Q: What does r²SCAN+rVV10 give for BaGaSbO (No. 186)?
A: The magnetic moment is 0.00 μB/formula unit.

Task: estimate the DFT-r2SCAN result for InAl3As4 (No. 31).
Answer: total magnetic moment per formula unit 0.00 μB

Task: estimate the r²SCAN+rVV10 result for ZrAs2Se5 (No. 164).
Answer: total spin moment 0.00 μB per formula unit

Task: estimate the DFT-r2SCAN result for MnFeGe2 (No. 4).
Answer: net magnetic moment 4.74 μB per formula unit

Q: What does r²SCAN0 give for RbLiCl2 (Cmcm)?
A: The total spin moment per formula unit is 0.00 μB.

Q: What does r²SCAN+rVV10 give for ZnMn2SiS5 (No. 4)?
A: The total moment μ_tot is 0.00 μB per formula unit.

Task: estimate the DFT-PBEsol result for Cr3Mn3Zn2C2 (P-4m2) (remark: doubtful; another spin order may be lower).
Answer: total moment μ_tot 8.65 μB per formula unit

Task: estimate the r²SCAN+rVV10 result for V3Se2Te4 (No. 187) (remark: another spin order may be lower).
Answer: magnetic moment per formula unit 3.07 μB

Q: What does DFT-HSE06 give for Mn2OSe (Fdd2)?
A: The net moment per formula unit is 0.00 μB.

Q: What does r²SCAN+U give for CaLaFeWO6 (P1)?
A: The magnetic moment per formula unit is 0.00 μB.

Q: What does r²SCAN+rVV10 give for MgIrBr6 (No. 12)?
A: The magnetic moment per formula unit is 0.00 μB.

Task: estimate the DFT-r2SCAN result for RbAg3SeBr2 (No. 67).
Answer: total spin moment 0.00 μB per formula unit

Q: What does DFT-r2SCAN give for Be3Si2O7 (P21)?
A: The total spin moment is 0.00 μB/formula unit.

Q: What does DFT-PBE give for Tb4Ni5Ga3 (No. 6) (remark: 4f moments left out)?
A: The magnetic moment is 0.00 μB/formula unit.

Task: estimate the r²SCAN+U+rVV10 result for neodymium manganite (No. 62) (remark: 4f moments left out; the magnetic order is undecided).
Answer: total moment μ_tot 4.0 μB per formula unit

Q: What does WC give for Cs2NiF5 (No. 123)?
A: The magnetic moment is 0.00 μB per formula unit.

Task: estimate the r²SCAN+rVV10 result for KThIr3Si2B (No. 129).
Answer: M_tot per f.u. 0.00 μB

Task: estimate the DFT-PBE result for TiNbCo6 (No. 123) (remark: another spin order may be lower).
Answer: total spin moment 4.25 μB/formula unit

Task: estimate the r²SCAN+U+rVV10 result for popovite (Cu5O2(AsO4)2).
Answer: net magnetic moment 0.00 μB/formula unit

Q: What does rMS-RPBEl give for Fe3Co2Pd (No. 123) (remark: another spin order may be lower)?
A: The magnetic moment per formula unit is 12.56 μB.

Task: estimate the DFT-r2SCAN result for Na5TlC12(BH4)2 (No. 164).
Answer: net magnetic moment 0.00 μB/formula unit

Task: estimate the DFT-r2SCAN result for CoNi4Ir2 (No. 12).
Answer: total spin moment 6.4 μB per formula unit

Q: What does r²SCAN+U+rVV10 give for manganese(II) hexafluoroarsenate (No. 2)?
A: The total spin moment is 0.00 μB per formula unit.

Task: estimate the DFT-PBE result for ZrNi6Ge6 (No. 191).
Answer: total magnetic moment 0.00 μB per formula unit